Computed values

According to r2SCAN, InPd$_3$Hf$_2$ (Cmmm) has a hyperbolic bandwidth of 0.00 eV and an interband ε$_2$ averaged over 800–2500 nm of 38.
At the r2SCAN level, Pt$_6$RhGe (Fmmm) shows an electric field gradient V$_{zz}$ at Rh of 6.68 ×10²¹ V/m², an asymmetry parameter η of the Rh EFG tensor of 0.28, an electric field gradient V$_{zz}$ at Ge of 4.48 ×10²¹ V/m², an asymmetry parameter η of the Ge EFG tensor of 0.21, a Ge NQCC (absolute value) of 21.2 MHz and a highest nuclear quadrupole resonance frequency of germanium of 3.52 MHz.
According to r2SCAN+rVV10, C$_8$H$_8$Br$_2$ (P2$_1$/c) has an effective mass of holes at 11° to the ab-plane normal of 2.8 m_0, a m* of holes at 11° from the a-axis of 11 m_0 and an effective mass of holes in the b direction of 13 m_0.
At the r2SCAN level, Pt$_2$FeV$_2$ (C2/m) shows a ΔE$_f$ of -0.42 eV atom⁻¹.